compound & symmetry & method & optical absorption per unit volume of a small spherical particle in water between 400 and 700 nm [μm²/μm³] & optical absorption per unit volume of a small spherical particle in water between 700 and 1350 nm [μm²/μm³] \\
\hline
monoclinic CuY$_3$Zn$_3$ & C2/m, No. 12 & DFT (r2SCAN) & 26 & 5.7 \\
YNi2Ge & P63/mmc & DFT (r2SCAN) & 24 & 9.2 \\
orthorhombic SbV$_5$ & Cmmm, No. 65 & DFT (r2SCAN) & 9.5 & 4.3 \\
monoclinic ordered Hf$_{2.5}$Zr$_{0.5}$N$_2$ & C2/m, No. 12 & DFT (r2SCAN) & 18 & 5.6 \\
rhombohedral GeS$_3$Sc$_8$Se$_4$ & R-3m, No. 166 & DFT (r2SCAN) & 25 & 15 \\
tetragonal In$_3$PdSr & I4mm, No. 107 & DFT (r2SCAN) & 23 & 4.4 \\